Calculated properties

compound	space group	functional	ΔHf [eV/atom]
BaCaSi4	Pbam	DFT (r2SCAN)	-0.3